DFT results

Compound, Symmetry, System, Theory, Remark, Result
B₃AsO₆, #5, -, r2SCAN, -, piezoelectric stress coefficient e33 maximized over crystal orientation 1.17 C/m2; highest longitudinal piezoelectric charge constant d 19.3 pC/N; maximum shear piezoelectric charge constant 42.2 pC/N; magnitude of the hydrostatic piezoelectric strain constant 9.0 pC/N; longitudinal piezoelectric g constant maximised over direction 247 mV m/N; maximum k_t² 9.9 %
SrAg₅, #216, -, PET-OMAD-S (machine-learned potential), -, min. optical phonon freq. at Γ (imag. as negative) 52.92 cm⁻¹
Ca3Y2Si3O12, Ia-3d, -, r2SCAN, -, "calculated smallest direct band-gap energy Eg,dir 4.49 eV"
Rb₂BaAcF₈, #119, -, r2SCAN, -, occupation n_4p per Rb atom 6.0; occupied Rb 4p band center relative to the Fermi level -6.37 eV; occupation n_5p per Ba atom 5.9; occupied Ba 5p band center relative to the Fermi level -8.15 eV; occupation n_6d per Ac atom 0.8; occupied Ac 6d band center relative to the Fermi level -1.43 eV
TiSn₃O₅, #139, -, r²SCAN+rVV10, -, "calculated smallest direct band-gap energy Eg,dir 1.55 eV"
C₁₈H₁₄MnN₈O₄, #2, -, r²SCAN+rVV10, -, spontaneous magnetization 0.11 T
Pm₂O₃, #164, electron carriers, r²SCAN + SOC, -, Seebeck coefficient α for a doping density of 1e+18/cm³ at 900 K -685 μV K⁻¹; Seebeck coefficient α for a doping density of 1e+19/cm³ at 900 K -488 μV K⁻¹; Seebeck coefficient α for a doping density of 1e+20/cm³ at 900 K -295 μV K⁻¹; Seebeck coefficient α for a doping density of 1e+21/cm³ at 900 K -142 μV K⁻¹
"Ge–Te–Se glass (35 at.% Ge, 46 at.% Te and 19 at.% Se)", -, -, r²SCAN+rVV10, a learned potential made the glass, density ρ 5.09 g/cm³
Ra₂LuTaO₆, #164, -, PBE0, -, calculated bandgap 5.76 eV
amorphous Zr63Si31Hf6 oxide, -, -, r²SCAN+rVV10, a learned potential made the glass, specific heat capacity in the harmonic approximation at 100 K 0.187 J/g·K; specific heat capacity in the harmonic approximation at 150 K 0.292 J/g·K; specific heat capacity in the harmonic approximation at 200 K 0.374 J/g·K; specific heat capacity in the harmonic approximation at 250 K 0.437 J/g·K; specific heat capacity in the harmonic approximation at 300 K 0.485 J/g·K; specific heat capacity in the harmonic approximation at 400 K 0.550 J/g·K
Y₂Au₂ZnHg₂, #2, "75% unlike-species pairs, P1̄ ordering", HSE06, -, calculated bandgap 0.00 eV
RbNa2Au3As2, R-3m, -, r²SCAN+rVV10, -, DOS effective mass md* of the conduction band 0.87 m0; effective density of states in the conduction band at 300 K 2.1e+19 per cm³; E_CB2 − E_CB1 0.90 eV; hole effective mass 0.28 m0; density-of-states mass md* for holes 0.54 m0; valence-band effective DOS at 300 K 1e+19 per cm³
SrIrO4, Pbcm, 193Ir Mössbauer spectrum, r2SCAN, -, chemical isomer shift of Ir relative to iridium metal 0.45 mm/s
Pb₂FeNbO₆, #225, -, MS2, not the ground state; doubtful, formation energy per atom -1.80 eV per atom
Mn₈B, #225, -, r2SCAN, -, density ρ 6.43 g/cm³; E_hull (compound itself excluded from the hull) 116 meV atom⁻¹; atomization energy per atom 3.55 eV per atom; N(EF) 0.55 per eV per atom
NpPd2Au3, Imm2, -, r2SCAN, -, occupation n_5d per Au atom 9.6; occupied Au 5d band center relative to the Fermi level -4.59 eV